{"compound": "LiBaPt2Sn2", "space_group": "P-3m1", "method": "r²SCAN", "bare conduction-electron plasma energy E_p [eV]": 4.95, "lowest principal unscreened plasma frequency [eV]": 1.28, "energy of the lowest plasmon mode [eV]": 11.44, "plasmonic quality factor −ε_1/ε_2 at 633 nm": 0.12, "solar absorptance of an opaque sample [%]": 40, "daylight transmittance of a 10 nm film [%]": 40}
{"compound": "Y8GeAs3Se4", "space_group": "R-3m", "method": "r²SCAN", "bare conduction-electron plasma energy E_p [eV]": 4.35, "lowest principal unscreened plasma frequency [eV]": 4.21, "energy of the lowest plasmon mode [eV]": 1.36, "width Δ(ħω) of the transparency band above the plasmon [eV]": 0.09, "solar absorptance of an opaque sample [%]": 60, "daylight transmittance of a 10 nm film [%]": 58}
{"compound": "LaNi3Pt2", "space_group": "P6/mmm", "method": "r²SCAN", "bare conduction-electron plasma energy E_p [eV]": 4.30, "lowest principal unscreened plasma frequency [eV]": 3.68, "plasmonic quality factor −ε_1/ε_2 at 633 nm": 0.27, "solar absorptance of an opaque sample [%]": 37, "daylight transmittance of a 10 nm film [%]": 21, "width of the photon-energy range with hyperbolic dispersion [eV]": 0.00}
{"compound": "Pd5CuP", "space_group": "P4/mmm", "method": "r²SCAN", "bare conduction-electron plasma energy E_p [eV]": 5.15, "plasmonic quality factor −ε_1/ε_2 at 633 nm": 0.28, "solar absorptance of an opaque sample [%]": 37, "daylight transmittance of a 10 nm film [%]": 27, "width of the photon-energy range with hyperbolic dispersion [eV]": 0.00, "mean interband ε″ (800–2500 nm)": 36}
{"compound": "Sc5Mg2Ir2Au", "space_group": "P4/mbm", "method": "r²SCAN", "bare conduction-electron plasma energy E_p [eV]": 2.62, "lowest principal unscreened plasma frequency [eV]": 2.09, "energy of the lowest plasmon mode [eV]": 12.33, "plasmonic quality factor −ε_1/ε_2 at 633 nm": 0.30, "solar absorptance of an opaque sample [%]": 41, "daylight transmittance of a 10 nm film [%]": 31}
{"compound": "ZnGa4", "space_group": "P-421c", "method": "r²SCAN", "bare conduction-electron plasma energy E_p [eV]": 8.18, "lowest principal unscreened plasma frequency [eV]": 6.02, "energy of the lowest plasmon mode [eV]": 13.35, "plasmonic quality factor −ε_1/ε_2 at 633 nm": 1.7, "solar absorptance of an opaque sample [%]": 13, "daylight transmittance of a 10 nm film [%]": 10}
{"compound": "Zr2PtGa", "space_group": "P21/m", "method": "r²SCAN", "bare conduction-electron plasma energy E_p [eV]": 3.30, "lowest principal unscreened plasma frequency [eV]": 2.71, "energy of the lowest plasmon mode [eV]": 15.71, "plasmonic quality factor −ε_1/ε_2 at 633 nm": 0.05, "solar absorptance of an opaque sample [%]": 44, "daylight transmittance of a 10 nm film [%]": 28}
{"compound": "La3Rh3Sn", "space_group": "Cmcm", "method": "r²SCAN", "bare conduction-electron plasma energy E_p [eV]": 2.96, "lowest principal unscreened plasma frequency [eV]": 2.26, "energy of the lowest plasmon mode [eV]": 11.63, "solar absorptance of an opaque sample [%]": 45, "daylight transmittance of a 10 nm film [%]": 25, "width of the photon-energy range with hyperbolic dispersion [eV]": 0.00}